First-principles data

Sr$_{3}$GeSe$_{4}$ in #25 was studied in r2SCAN+rVV10, where its m*$_{h}$,a equals 0.29 m₀, its c-axis hole mass m$_{h}$,c equals 0.90 m₀ and its hole effective mass along the b axis equals 26 m₀.